First-principles data

Crystal & Space group & Case & Method & Remark & E$_{form}$ [eV atom⁻¹] \\
\hline
monoclinic ZnIn$_2$SnN$_4$ & Pm, No. 6 & - & HSE & - & 0.1 \\
tetragonal SrMgBi & I4/mmm, No. 139 & - & PBEsol+D3 & doubtful: it includes the strain energy of another functional's geometry & -0.7 \\
In$_{1.5}$Sc$_{4.5}$WO$_{12}$ & R-3, No. 148 & disordered solid solution & r²SCAN & - & -3.1 \\
monoclinic NiPdTaTe$_3$ & P2$_1$/m, No. 11 & - & r2SCAN+rVV10 & - & -0.4 \\